{"formula": "CaFeMnGe2 (calcium iron manganese germanide)", "sg": "I-4m2", "xc": "r²SCAN", "formation enthalpy [eV per atom]": -0.36}
{"formula": "A15 Nb3Pt", "sg": "Pm-3n", "xc": "PBEsol", "formation enthalpy [eV per atom]": -0.43}
{"formula": "Hf0.733Zr0.267N", "sg": "Fm-3m", "case": "random alloy", "xc": "r²SCAN", "formation enthalpy [eV per atom]": -1.90}
{"formula": "La4GaTe2Se", "sg": "P2/m", "xc": "r2SCAN+rVV10", "formation enthalpy [eV per atom]": -1.67}